First-principles data

orthorhombic Be$_{2}$BO$_{2}$(BO$_{3}$) in Ima2 (temperature: 300) was studied in DFT-HSE06, where its lattice thermal conductivity along the c axis at 300 K (BTE, HSE06) equals 30.48 W/(m·K).

Within DFT-HSE06, monoclinic Ca$_{2}$V$_{2}$O$_{7}$ in C2/m (temperature: 300) is found to have a lattice thermal conductivity along the c axis at 300 K (BTE, HSE06) of 3.89 W/(m·K).

orthorhombic PbHfO$_{4}$ in Cmmm (temperature: 300, grain: 20) was studied in DFT-HSE06, where its lattice thermal conductivity along the c axis at 300 K (BTE, HSE06) equals 30.60 W/(m·K).